DFT results

With DFT-r2SCAN, we obtain for ZrSn₂ (Fddd) an unscreened plasma frequency of 4.70 eV, a vF,rms of 7.64 ×10⁵ m/s, a ρλ of 18.0 ×10⁻¹⁶ Ω m², a plasma frequency along the direction where it is lowest of 4.61 eV, an ωp,max of 4.87 eV and a ρ0λ along the best axis of 16.0 ×10⁻¹⁶ Ω m². With DFT-r2SCAN, we obtain for Ba₂Cu₁₂Zn₅ (R3̄m) an unscreened plasma frequency of 4.36 eV, a vF,rms of 4.79 ×10⁵ m/s, a ρλ of 13.5 ×10⁻¹⁶ Ω m², a plasma frequency along the direction where it is lowest of 4.13 eV, an ωp,max of 4.77 eV and a ρ0λ along the best axis of 11.8 ×10⁻¹⁶ Ω m². Calculations on Ag₄Sb₃Se₈ (R3̄m) with r2SCAN+rVV10 yield an unscreened plasma frequency of 2.52 eV, a vF,rms of 3.20 ×10⁵ m/s, a ρλ of 26.9 ×10⁻¹⁶ Ω m², a plasma frequency along the direction where it is lowest of 2.43 eV, an ωp,max of 2.57 eV and a ρ0λ along the best axis of 26.0 ×10⁻¹⁶ Ω m². Calculations on ZrMn4B2 (Cmmm) with DFT-r2SCAN yield an unscreened plasma frequency of 3.17 eV, a vF,rms of 3.40 ×10⁵ m/s, a ρλ of 17.9 ×10⁻¹⁶ Ω m², a plasma frequency along the direction where it is lowest of 1.64 eV, an ωp,max of 4.08 eV and a ρ0λ along the best axis of 10.5 ×10⁻¹⁶ Ω m². Calculations on Nb3Ir4Zn (P4/mmm) with DFT-r2SCAN yield an unscreened plasma frequency of 6.77 eV, a vF,rms of 5.96 ×10⁵ m/s, a ρλ of 6.87 ×10⁻¹⁶ Ω m², a plasma frequency along the direction where it is lowest of 5.95 eV, an ωp,max of 7.14 eV and a ρ0λ along the best axis of 6.12 ×10⁻¹⁶ Ω m². Calculations on LaCuGeF (P4/nmm) with DFT-r2SCAN yield an unscreened plasma frequency of 3.43 eV, a vF,rms of 4.80 ×10⁵ m/s, a ρλ of 20.6 ×10⁻¹⁶ Ω m², a plasma frequency along the direction where it is lowest of 0.54 eV, an ωp,max of 4.19 eV and a ρ0λ along the best axis of 13.8 ×10⁻¹⁶ Ω m². Calculations on MgIr₃ (Imm2) with DFT-r2SCAN yield an unscreened plasma frequency of 5.69 eV, a vF,rms of 6.42 ×10⁵ m/s, a ρλ of 10.3 ×10⁻¹⁶ Ω m², a plasma frequency along the direction where it is lowest of 3.81 eV, an ωp,max of 7.39 eV and a ρ0λ along the best axis of 6.49 ×10⁻¹⁶ Ω m². Calculations on La5NiTe2 (Pbam) with r2SCAN+rVV10 yield an unscreened plasma frequency of 1.77 eV, a vF,rms of 1.99 ×10⁵ m/s, a ρλ of 33.3 ×10⁻¹⁶ Ω m², a plasma frequency along the direction where it is lowest of 1.46 eV, an ωp,max of 2.19 eV and a ρ0λ along the best axis of 23.5 ×10⁻¹⁶ Ω m². With DFT-r2SCAN, we obtain for Y₅Rh₄Pt (P4/mmm) an unscreened plasma frequency of 4.44 eV, a vF,rms of 5.62 ×10⁵ m/s, a ρλ of 15.8 ×10⁻¹⁶ Ω m², a plasma frequency along the direction where it is lowest of 3.89 eV, an ωp,max of 5.38 eV and a ρ0λ along the best axis of 12.4 ×10⁻¹⁶ Ω m². With DFT-r2SCAN, we obtain for CaPd9Bi2 (P4/mmm) an unscreened plasma frequency of 2.65 eV, a vF,rms of 4.19 ×10⁵ m/s, a ρλ of 33.1 ×10⁻¹⁶ Ω m², a plasma frequency along the direction where it is lowest of 2.62 eV, an ωp,max of 2.70 eV and a ρ0λ along the best axis of 30.8 ×10⁻¹⁶ Ω m². With DFT-r2SCAN, we obtain for Y₃Os (Pnma) an unscreened plasma frequency of 1.93 eV, a vF,rms of 2.35 ×10⁵ m/s, a ρλ of 33.4 ×10⁻¹⁶ Ω m², a plasma frequency along the direction where it is lowest of 1.90 eV, an ωp,max of 1.95 eV and a ρ0λ along the best axis of 31.1 ×10⁻¹⁶ Ω m². Calculations on PdSn₄Se₃ (Pm) with r2SCAN+rVV10 yield an unscreened plasma frequency of 3.50 eV, a vF,rms of 7.90 ×10⁵ m/s, a ρλ of 34.4 ×10⁻¹⁶ Ω m², a plasma frequency along the direction where it is lowest of 0.74 eV, an ωp,max of 4.27 eV and a ρ0λ along the best axis of 23.1 ×10⁻¹⁶ Ω m². With DFT-r2SCAN, we obtain for Ca₂Cu₃Al₂ (C2/m) an unscreened plasma frequency of 4.40 eV, a vF,rms of 5.76 ×10⁵ m/s, a ρλ of 16.0 ×10⁻¹⁶ Ω m², a plasma frequency along the direction where it is lowest of 2.73 eV, an ωp,max of 5.70 eV and a ρ0λ along the best axis of 10.7 ×10⁻¹⁶ Ω m². With r2SCAN+rVV10, we obtain for TiNb₂Te₆ (C2/m) an unscreened plasma frequency of 2.49 eV, a vF,rms of 3.57 ×10⁵ m/s, a ρλ of 30.8 ×10⁻¹⁶ Ω m², a plasma frequency along the direction where it is lowest of 1.32 eV, an ωp,max of 2.93 eV and a ρ0λ along the best axis of 22.3 ×10⁻¹⁶ Ω m². With r2SCAN+U, we obtain for NaMn₃V₄O₁₂ (C2/m) an unscreened plasma frequency of 0.82 eV, a vF,rms of 1.65 ×10⁵ m/s, a ρλ of 130 ×10⁻¹⁶ Ω m², a plasma frequency along the direction where it is lowest of 0.46 eV, an ωp,max of 1.16 eV and a ρ0λ along the best axis of 74.3 ×10⁻¹⁶ Ω m². With DFT-r2SCAN, we obtain for Fe₃Co₅ (Fmmm) an unscreened plasma frequency of 7.56 eV, a vF,rms of 6.57 ×10⁵ m/s, a ρλ of 7.19 ×10⁻¹⁶ Ω m², a plasma frequency along the direction where it is lowest of 7.52 eV, an ωp,max of 7.60 eV and a ρ0λ along the best axis of 7.09 ×10⁻¹⁶ Ω m². With DFT-r2SCAN, we obtain for Sc₆Sb₅Se (C2/m) an unscreened plasma frequency of 3.01 eV, a vF,rms of 6.05 ×10⁵ m/s, a ρλ of 33.5 ×10⁻¹⁶ Ω m², a plasma frequency along the direction where it is lowest of 2.96 eV, an ωp,max of 3.09 eV and a ρ0λ along the best axis of 31.1 ×10⁻¹⁶ Ω m². With DFT-r2SCAN, we obtain for NbNi₂B₂ (I4/mmm) an unscreened plasma frequency of 4.99 eV, a vF,rms of 4.75 ×10⁵ m/s, a ρλ of 10.3 ×10⁻¹⁶ Ω m², a plasma frequency along the direction where it is lowest of 4.14 eV, an ωp,max of 6.34 eV and a ρ0λ along the best axis of 6.72 ×10⁻¹⁶ Ω m². With DFT-r2SCAN, we obtain for cubic CuTi₂S₄ an unscreened plasma frequency of 2.32 eV, a vF,rms of 2.87 ×10⁵ m/s, a ρλ of 27.3 ×10⁻¹⁶ Ω m² and a spin polarization P of the electric current of 48 %. With DFT-r2SCAN, we obtain for Sc₂MoGa₅ (I4mm) an unscreened plasma frequency of 3.07 eV, a vF,rms of 3.66 ×10⁵ m/s, a ρλ of 21.3 ×10⁻¹⁶ Ω m², a plasma frequency along the direction where it is lowest of 2.92 eV, an ωp,max of 3.15 eV and a ρ0λ along the best axis of 20.4 ×10⁻¹⁶ Ω m². Calculations on Ba₂AlIr₃O₁₂ (R3̄m) with DFT-r2SCAN yield an unscreened plasma frequency of 0.38 eV, a vF,rms of 1.03 ×10⁵ m/s, a ρλ of 402 ×10⁻¹⁶ Ω m², a plasma frequency along the direction where it is lowest of 0.13 eV, an ωp,max of 0.46 eV and a ρ0λ along the best axis of 288 ×10⁻¹⁶ Ω m². With DFT-r2SCAN, we obtain for MgNi₅Al₆ (Cmmm) an unscreened plasma frequency of 5.32 eV, a vF,rms of 6.66 ×10⁵ m/s, a ρλ of 12.2 ×10⁻¹⁶ Ω m², a plasma frequency along the direction where it is lowest of 4.96 eV, an ωp,max of 5.97 eV and a ρ0λ along the best axis of 9.98 ×10⁻¹⁶ Ω m². With DFT-r2SCAN, we obtain for BaLa2Zn3 (P4/mmm) an unscreened plasma frequency of 3.60 eV, a vF,rms of 4.64 ×10⁵ m/s, a ρλ of 19.5 ×10⁻¹⁶ Ω m², a plasma frequency along the direction where it is lowest of 3.33 eV, an ωp,max of 3.72 eV and a ρ0λ along the best axis of 17.4 ×10⁻¹⁶ Ω m². Calculations on ScNi₄Al (F4̄3m) with DFT-r2SCAN yield an unscreened plasma frequency of 3.67 eV, a vF,rms of 2.92 ×10⁵ m/s and a ρλ of 11.2 ×10⁻¹⁶ Ω m².